Simulation summary

With r2SCAN+rVV10, we obtain for beta-Li3VO4 a highest AO figure of merit for longitudinal acoustic waves of 1.64 10⁻¹⁵ s³/kg, a largest Brillouin scattering figure of merit n⁷p²/ρv of 111 10⁻⁹ m² s/kg, a pressure derivative of the average refractive index (dn/dP) of 5.63 10⁻³ per GPa and a largest stress-optical coefficient of 3.29 per TPa.